DFT results

Task: estimate the r2SCAN result for FrTe₂O₆ (R3̄m, rhombohedral).
Answer: mean Bader charge (Fr) 0.92 e, mean Bader charge (Te) 3.24 e and mean Bader charge (O) -1.23 e

Q: What does r2SCAN give for Ta₃RuRh₂ (P4/mmm, tetragonal)?
A: The states at the Fermi level per eV per atom of its element (Ta 5d) is 1.04, the states at the Fermi level per eV per atom of its element (Ru 4d) is 0.84 and the states at the Fermi level per eV per atom of its element (Rh 4d) is 0.46.

Task: estimate the HSE06 result for TiW₃ (Immm, orthorhombic) (in the TiCr₃ lattice).
Answer: lowest optical phonon at the zone centre (negative if imaginary) 185.7 cm⁻¹

Task: estimate the HSE06 result for K₂PrErS₄ (P2/m, monoclinic) (remark: 4f levels left out).
Answer: calculated least direct gap 3.11 eV

Q: What does r2SCAN+rVV10 give for MnSbSe2I (C2/m)?
A: The elastic constant (C46) is 5.6 GPa.

Task: estimate the r2SCAN+rVV10 shifted to the HSE06 gap result for RbCaNpCl6 (P-31c).
Answer: refractive index at 589 nm (across c) 1.64 and refractive index at 589 nm (along c) 1.61

Q: What does r2SCAN give for epsilon carbide (Fe₃C)?
A: The magnetisation is 2.00 T and the spin polarisation at Fermi level is -45 %.
In the lab, Fe3C (cementite, Pnma) shows a saturation magnetisation of 1.24 T.

Task: estimate the BEEF-vdW result for A15 Nb₃Au ((001)-plane biaxial strain: -3.6%).
Answer: density of states within about 0.2 eV of the Fermi level 1.363 states/eV per atom, energy relative to the unstrained cell 60.06 meV/atom and mean in-plane stress, positive in tension -15.57 GPa

Q: What does PBE0 give for N on O's site next to N on O's site in theta-Al2O3 (C2/m)?
A: The binding energy (positive if they attract) (N_O(+1) + N_O(+2) → N_O–N_O(+3)) is 2.96 eV, the binding energy (positive if they attract) (N_O(+1) + N_O(+1) → N_O–N_O(+2)) is 2.52 eV, the binding energy (positive if they attract) (N_O(0) + N_O(0) → N_O–N_O(0)) is 2.01 eV and the binding energy (positive if they attract) (N_O(-1) + N_O(-1) → N_O–N_O(-2)) is -0.59 eV.

Task: estimate the r2SCAN result for Ru2B3 on 6H-SiC(000-1).
Answer: interface energy 1.00 J/m²

Task: estimate the r2SCAN result for Cu₂HfTe₂S (C2/m, monoclinic).
Answer: mean Bader charge (Cu) 0.19 e, mean Bader charge (Hf) 1.92 e, mean Bader charge (Te) -0.62 e and mean Bader charge (S) -1.07 e

Q: What does r2SCAN+rVV10 give for glassy Si₀.₅₄K₀.₃P₀.₁₆O₁.₆₃ (remark: a learned potential made the glass)?
A: The density is 2.32 g/cm³.

Q: What does PET-OMAD-S (machine-learned potential) give for GaIn₄AsSb₄ (R3m, rhombohedral)?
A: The formation energy is -0.1 eV/atom.

Task: estimate the r2SCAN+rVV10 result for C₁₈H₁₄Cl₂PdS₂ (P1̄, triclinic).
Answer: calculated band gap 2.2 eV

Q: What does r2SCAN give for Zr₂AlSi (P2₁/m, monoclinic)?
A: The volume is 19 Å³/atom.

Q: What does HSE06 give for a native indium interstitial (Inᵢ) in In₃AlP₄ (P4̄3m, cubic) (remark: further charges may be stable)?
A: The transition level above valence band (+1/0) is 1.99 eV, the transition level below conduction band (+1/0) is 0.02 eV, the transition level above valence band (0/-1) is 2.00 eV and the transition level below conduction band (0/-1) is 0.01 eV.

Task: estimate the PBEsol result for ScNiPdIn (F4̄3m, cubic).
Answer: density of states within about 0.2 eV of the Fermi level 0.558 states/eV per atom, mean Fermi velocity 5.526 10⁵ m/s, shear modulus (Hill average) 46.42 GPa, Young's modulus (Hill average) 125.0 GPa, Poisson's ratio (Hill average) 0.346 and longitudinal speed of sound in a polycrystal 4.835 km/s

Task: estimate the r2SCAN result for BaRhCuSb₂ (P4/nmm, tetragonal).
Answer: states at Fermi level with spin-orbit coupling 0.59 per eV per atom

Q: What does r2SCAN give for Ba₂Sr₃Au₂ (C2/m, monoclinic)?
A: The elastic constant (C44) is 10.8 GPa, the elastic constant (C55) is 8.7 GPa, the elastic constant (C66) is 11.1 GPa, the elastic constant (C15) is 3.9 GPa, the elastic constant (C25) is -0.5 GPa and the elastic constant (C35) is -1.0 GPa.

Task: estimate the HSE06 result for C on O's site next to Hf on In's site in bixbyite In2O3 (Ia-3) (remark: C_O–Hf_In(+7) may not be converged; the host may rearrange around C_O–Hf_In(+5); C_O–Hf_In(+5) may not be converged).
Answer: transition level above valence band (+7/+5) 1.01 eV and transition level below conduction band (+7/+5) 1.59 eV

Q: What does r2SCAN+rVV10 give for Fm-3m Ag(111) on C2/c NdNbO4(22-1), fit 3 (remark: this method failed a lab check: work of separation)?
A: The work of separation is 0.812 J/m².

Task: estimate the r2SCAN+rVV10 result for Cs₃SmP₂S₈ (P2₁/c, monoclinic).
Answer: elastic constant (C11) 44.8 GPa, elastic constant (C12) 8.4 GPa, elastic constant (C13) 12.4 GPa, elastic constant (C22) 51.7 GPa, elastic constant (C23) 10.7 GPa and elastic constant (C33) 36.1 GPa

Task: estimate the BEEF-vdW result for a (001)-oriented SrCaInN surface (Cmcm, orthorhombic) (slab thickness = 4.9 Å) (remark: doubtful: it includes the strain energy of another functional's geometry).
Answer: surface energy 0.5 J/m2

Q: What does PBEsol give for aluminum on the tin site (AlSn) (site 1 of 3) in Bi₂Sn₃As₆ (Cm, monoclinic) (substituted fraction x = 1/9)?
A: The lattice constant a is 7.139 Å, the lattice constant b is 4.098 Å, the lattice constant c is 18.40 Å, the mean distance from the doped site to its 6 nearest neighbours is 2.729 Å and the change in volume per atom is -1.001 %.